First-principles data

Ni2NbGa (space group P63/mmc) was studied in r²SCAN, where its interband part of Im ε(ω) at a photon energy of 0.5 eV equals 20, its interband part of Im ε(ω) at a photon energy of 0.75 eV equals 23, its interband part of Im ε(ω) at a photon energy of 1 eV equals 35, its interband part of Im ε(ω) at a photon energy of 1.25 eV equals 16, its interband part of Im ε(ω) at a photon energy of 1.5 eV equals 15 and its interband part of Im ε(ω) at a photon energy of 2 eV equals 36.
Within r²SCAN, HfNb2Ge (space group No. 63) is found to have an interband part of Im ε(ω) at a photon energy of 3 eV of 18 and an interband part of Im ε(ω) at a photon energy of 5 eV of 11.
V6NiAs (space group Pm-3) was studied in r²SCAN, where its interband part of Im ε(ω) at a photon energy of 3 eV equals 19 and its interband part of Im ε(ω) at a photon energy of 5 eV equals 11.
Within r²SCAN, Ba2TaO4 (space group No. 139) is found to have an interband part of Im ε(ω) at a photon energy of 0.5 eV of 14, an interband part of Im ε(ω) at a photon energy of 0.75 eV of 3.9, an interband part of Im ε(ω) at a photon energy of 1 eV of 1.4, an interband part of Im ε(ω) at a photon energy of 1.25 eV of 0.42, an interband part of Im ε(ω) at a photon energy of 1.5 eV of 0.17 and an interband part of Im ε(ω) at a photon energy of 2 eV of 0.35.
Within r²SCAN, PaMnFeP2 (space group No. 119) is found to have an interband part of Im ε(ω) at a photon energy of 0.5 eV of 11, an interband part of Im ε(ω) at a photon energy of 0.75 eV of 4.8, an interband part of Im ε(ω) at a photon energy of 1 eV of 17, an interband part of Im ε(ω) at a photon energy of 1.25 eV of 25, an interband part of Im ε(ω) at a photon energy of 1.5 eV of 28 and an interband part of Im ε(ω) at a photon energy of 2 eV of 26.
TiRhPdSn (space group No. 119) was studied in r²SCAN, where its interband part of Im ε(ω) at a photon energy of 0.5 eV equals 54, its interband part of Im ε(ω) at a photon energy of 0.75 eV equals 43, its interband part of Im ε(ω) at a photon energy of 1 eV equals 33, its interband part of Im ε(ω) at a photon energy of 1.25 eV equals 29, its interband part of Im ε(ω) at a photon energy of 1.5 eV equals 23 and its interband part of Im ε(ω) at a photon energy of 2 eV equals 20.
Within r²SCAN, Mg12Ag6Al (space group No. 148) is found to have an interband part of Im ε(ω) at a photon energy of 0.5 eV of 123, an interband part of Im ε(ω) at a photon energy of 0.75 eV of 56, an interband part of Im ε(ω) at a photon energy of 1 eV of 44, an interband part of Im ε(ω) at a photon energy of 1.25 eV of 36, an interband part of Im ε(ω) at a photon energy of 1.5 eV of 29 and an interband part of Im ε(ω) at a photon energy of 2 eV of 14.
Within r²SCAN, Sr2Au7Bi (space group No. 115) is found to have an interband part of Im ε(ω) at a photon energy of 0.5 eV of 76, an interband part of Im ε(ω) at a photon energy of 0.75 eV of 49, an interband part of Im ε(ω) at a photon energy of 1 eV of 35, an interband part of Im ε(ω) at a photon energy of 1.25 eV of 25, an interband part of Im ε(ω) at a photon energy of 1.5 eV of 20 and an interband part of Im ε(ω) at a photon energy of 2 eV of 13.